Calculated properties

1. rhombohedral WVTe4 (space group #160): r²SCAN+rVV10 density 7.934 g/cc, mean NN distance 2.714 Å, lattice parameter a 3.574 Å, unit cell dimension c 42.30 Å, average V-site bond length (6 nearest neighbors) 2.700 Å